DFT results

- BiMg30O32 [P4/mmm]: r2SCAN meta-GGA V/N 10 Å³ per atom
- IrAsS [Pmn2_1, No. 31]: r2SCAN meta-GGA energy above the convex hull 39 meV per atom, cohesive energy 4.98 eV/atom, density ρ 9.79 g cm⁻³, E_form (SOC) -0.657 eV/atom; vs observed: IrAsS (pyrite type, Pa-3): density = 10.23 g/cm³ (298 K, X-ray density)
- Hf2AlN MAX phase [P63/mmc]: r2SCAN meta-GGA phonon energy at which the cumulative resistivity at 77 K reaches 50% of its total 17 meV
- Sr2PdZrO6 [P2_1/c, No. 14]: r2SCAN+SOC (remark: The undoped crystal's own electrons and holes change the coefficient by 10 μV/K or more up to 10¹⁸ per cm³ at 900 K, and the second set's often at heavier doping and lower temperature too. Those values hang on the gap, and on giving electrons and holes the same relaxation time. r2SCAN usually makes a gap too narrow. HSE06 gives these bands a gap of 2.92 eV) intrinsic conductivity normalised by the relaxation time τ at 900 K 0.0022 ×10¹⁸ per Ω m s
- Ca2FePtO6 [P2_1/c, No. 14]: r2SCAN+U 11 component of the elastic stiffness tensor in Voigt notation 251 GPa, 12 component of the elastic stiffness tensor in Voigt notation 140 GPa, 13 component of the elastic stiffness tensor in Voigt notation 115 GPa, 22 component of the elastic stiffness tensor in Voigt notation 271 GPa, 23 component of the elastic stiffness tensor in Voigt notation 121 GPa, 33 component of the elastic stiffness tensor in Voigt notation 282 GPa
- C6H6NO6P [P2_1, No. 4]: r2SCAN+rVV10 44 component of the elastic stiffness tensor in Voigt notation 10.6 GPa, 55 component of the elastic stiffness tensor in Voigt notation 9.9 GPa, 66 component of the elastic stiffness tensor in Voigt notation 5.8 GPa, 15 component of the elastic stiffness tensor in Voigt notation -4.3 GPa, 25 component of the elastic stiffness tensor in Voigt notation 0.7 GPa, 35 component of the elastic stiffness tensor in Voigt notation 0.0 GPa
- Li4TaO5 [I4/m, No. 87]: r2SCAN meta-GGA g(EF) 0.21 per eV per atom
- BSe [Fm-3m, No. 225]: r2SCAN+rVV10 computed bandgap energy 0.0 eV
- InS [P6_3/mmc, No. 194]: TASK harmonic average of the effective mass of holes over crystal directions 0.539 m_e
- Zr6SnSb2 [P-62m, No. 189]: r2SCAN meta-GGA electric field gradient (EFG) Vzz at tin nuclei -10.3 ×10²¹ V/m², Sn quadrupolar asymmetry parameter ηQ 0.00, electric field gradient (EFG) Vzz at antimony nuclei 5.32 ×10²¹ V/m², Sb quadrupolar asymmetry parameter ηQ 0.00, magnitude of CQ(Sb) 69.9 MHz, highest nuclear quadrupole resonance frequency of antimony 21.0 MHz
- Hg3CdS4 [Amm2, No. 38]: DFT (PBEsol) V/N 25 Å³ per atom
- NaPt3Be2 [P4/mmm]: r2SCAN meta-GGA total magnetic moment per atom 0.0 μB/atom
- Y4Zr3O12 [P1, No. 1]: r2SCAN meta-GGA V/N 13 Å³ per atom
- Pd3AsSe [C2/m, No. 12], (001)-oriented surface, t_film = 12.8 Å: HSE03 computed bandgap energy 0.0 eV
- MgZrPtCu [F-43m]: r2SCAN meta-GGA average net Bader charge per Mg atom 1.59 e, average net Bader charge per Zr atom 1.66 e, average net Bader charge per Pt atom -2.36 e, average net Bader charge per Cu atom -0.88 e
- Mg6Rh2Ag [P-3m1]: r2SCAN meta-GGA absorption cross section per unit volume of a small sphere in water from 400 to 700 nm 20 μm²/μm³, absorption cross section per unit volume of a small sphere in water from 700 to 1350 nm 6.1 μm²/μm³
- Fe2Co3 [C2/m, No. 12]: r2SCAN meta-GGA 44 component of the elastic stiffness tensor in Voigt notation 113 GPa, 55 component of the elastic stiffness tensor in Voigt notation 95.2 GPa, 66 component of the elastic stiffness tensor in Voigt notation 115 GPa, 15 component of the elastic stiffness tensor in Voigt notation -20.8 GPa, 25 component of the elastic stiffness tensor in Voigt notation 36.6 GPa, 35 component of the elastic stiffness tensor in Voigt notation -14.6 GPa
- P4mm BaTiO3(100)/F-43m BN(100) interface: r2SCAN+rVV10 work of interfacial separation 2.88 J m-2, shortest distance across the interface 1.37 Å
- Sr3NF3 [Pm-3m, No. 221], (210)-oriented surface, top layer F (out of SrF2), then SrF (out of Sr2NF) and SrF2, from the bulk band edges: r2SCAN meta-GGA surface IP 3.0 eV
- LiSr2ReN4 [P2_1/m, No. 11]: GW (G0W0@r2SCAN) computed smallest valence-to-conduction band separation at the same k-point 3.37 eV, Z factor at the valence band edge 0.75, quasiparticle renormalization factor Z at the CBM 0.80, computed band gap with SOC 3.35 eV, computed min. direct gap (incl. SOC) 3.37 eV
- ZrS [P4/nmm, No. 129]: r2SCAN meta-GGA pressure coefficient of the highest-frequency mode 4.2 cm-1/GPa, −d ln ω_max/d ln V 1.72, lowest mode Grüneisen constant from 50 cm-1 upwards 0.16, K0 119 GPa
- SrDyF5 [C2/c, No. 15]: r2SCAN shifted to the HSE06 gap RI at 589 nm (vibration direction 40° from a) 1.52, n at 589 nm along the indicatrix axis 43° from the crystallographic c axis 1.54, RI at 589 nm (along b) 1.54
- HfV2Pd9 [I4/mmm]: r2SCAN meta-GGA density of states at the Fermi level with spin-orbit coupling 0.36 per eV per atom
- SrAg2GeF8 [P2/m, No. 10]: r2SCAN+SOC valence-band spin splitting 0.00 meV, k-linear spin-splitting coefficient of the valence band 0.00 eV Å, spin splitting ΔCB 0.00 meV, spin-splitting strength α in the conduction band 0.00 eV Å